Simulation summary

monoclinic ULiNa2Br6 (P2_1/c) by r²SCAN+U → opposite-spin valence band edge below the VBM 2.39 eV, opposite-spin conduction band edge above the CBM 0.25 eV
triclinic Re2AgO8 (P-1) by r²SCAN+rVV10 → opposite-spin valence band edge below the VBM 0.14 eV, opposite-spin conduction band edge above the CBM 2.70 eV